Calculated properties

With r2SCAN, we obtain for AgCa₁₁Sr₄O₁₆ (No. 139) a volume of the conventional unit cell (64 atoms) of 938.2 Å³ and a volume per atom of 14.66 Å³.
With WC, we obtain for CuMnSb (F-43m) (remark: not the ground state) a unit cell volume (Z = 4) of 214.7 Å³.
Calculations on InZr₂ (No. 63) with r2SCAN yield a cell volume V (12 atoms) of 270.3 Å³.
Calculations on Co2FeNi (Pmm2) with PBEsol yield a unit-cell volume of 42.13 Å³ and a number of formula units Z of 1.
With r2SCAN, we obtain for InAgTeSe (P2/m) a cell volume of 207.2 Å³ and a number of formula units Z of 2.
Calculations on BiPdTe (P-3m1) with LDA yield a unit-cell volume (6 atoms) of 146.6 Å³.
Calculations on HfLaAsS₂ (No. 62) with r2SCAN+rVV10 yield a volume of the conventional unit cell (20 atoms) of 444.2 Å³.
With r2SCAN, we obtain for Ir₂TiScCa (No. 119) a volume of the unit cell (10 atoms) of 203.7 Å³.
Calculations on SnBi₃Ag₁₂ (No. 123) with TM yield a volume of the conventional unit cell (Z = 1) of 308.6 Å³.
With MS-B86bl, we obtain for VSb₂ (No. 140) a volume of the conventional unit cell (Z = 4) of 237.4 Å³.
Calculations on In2IBr (C2/m) with WC yield a unit-cell volume of 611.4 Å³ and a number of atoms in the cell of 16.
Calculations on Ga₂CuTi₃ (No. 123) with r2SCAN yield a unit cell volume of 90.30 Å³ and a number of formula units Z of 1.